hybrid DFT (HSE06) predicts that Cr3Si-type Nb3Pt has a cell volume V (8 atoms) of 136.9 Å³.
DFT (LDA) predicts that CsBiS2 [R3m] has a unit cell volume (hexagonal axes, 12 atoms) of 346.3 Å³ and a volume per atom of 28.86 Å³.
DFT (r2SCAN) predicts that ScVSb [I4/mmm] has a volume of the conventional unit cell (Z = 4) of 233.6 Å³ and a volume per atom of 19.46 Å³.
DFT (r2SCAN) predicts that NiIrGe2 [P21/m] has a cell volume V of 117.1 Å³ and a number of atoms in the cell of 8.
r²SCAN+rVV10 predicts that CeCdF6 [P42/m] has a unit cell volume of 215.8 Å³ and a number of formula units Z of 2.
WC gives MoAuAl [I4mm] a cell volume V (6 atoms) of 94.02 Å³.
r²SCAN+rVV10 gives KCo2P2 [I4/mmm] a unit cell volume of 171.7 Å³ and a number of atoms in the cell of 10.
DFT (r2SCAN) gives FeRuOsGa [F-43m] a unit cell volume of 212.5 Å³ and a number of formula units Z of 4.
r²SCAN+U+rVV10 gives Cs2MoCl6 [Fm-3m] a volume of the unit cell of 1060 Å³ and a number of atoms in the cell of 36.
PW91 gives AgCuAl2 [Imm2] a unit cell volume of 123.4 Å³ and a number of atoms in the cell of 8.
DFT (r2SCAN) gives Ti2Cr [I4/mmm] a cell volume (Z = 2) of 90.71 Å³ and a volume per atom of 15.12 Å³.
DFT (r2SCAN) predicts that MnFe6Ga [P-6m2] (remark: doubtful) has a volume of the unit cell (8 atoms) of 101.9 Å³ and a volume per atom of 12.74 Å³.
PET-OMat-S (machine-learned potential) predicts that OsSbTe [P21/c] has a unit cell volume of 274.0 Å³ and a number of atoms in the cell of 12.
DFT (r2SCAN) predicts that MoAl [Cmme] has a unit cell volume (Z = 4) of 124.2 Å³ and a volume per atom of 15.52 Å³.
DFT (LDA) predicts that In2SeS [P-6m2] has a unit cell volume of 214.4 Å³ and a number of atoms in the cell of 8.
DFT (PBEsol) gives Hf6WGa2 [P-62m] a cell volume V (Z = 1) of 176.1 Å³.
DFT (r2SCAN) predicts that VTiCN [R3m] has a unit cell volume (hexagonal axes) of 111.0 Å³, a number of atoms in the cell of 12 and a volume per atom of 9.252 Å³.
DFT (r2SCAN) gives LiPbCuO4 [Imma] a unit cell volume (Z = 4) of 350.3 Å³ and a volume per atom of 12.51 Å³.
DFT (PBEsol) predicts that Hf2Ti3VN6 [Cm] has a cell volume of 239.5 Å³ and a number of formula units Z of 2.
DFT (r2SCAN) gives ScPtSi [P-62m] a volume of the conventional unit cell (9 atoms) of 145.8 Å³.
DFT (PBEsol) predicts that NaN3 [C2/m] has a unit cell volume of 115.5 Å³ and a number of formula units Z of 2.
r²SCANh gives Na2TlIrF6 [R3] a unit cell volume (hexagonal axes) of 437.7 Å³ and a number of formula units Z of 3.
DFT (r2SCAN) gives scandium orthotantalate [C2/c] a volume of the conventional unit cell of 264.0 Å³ and a number of atoms in the cell of 24.
DFT (PBEsol) gives Ca2MgAsSb [Cmc21] a unit-cell volume (20 atoms) of 542.6 Å³.